DFT results

HgTlCl3 in #221 by r2SCAN+rVV10 → K_0 39 GPa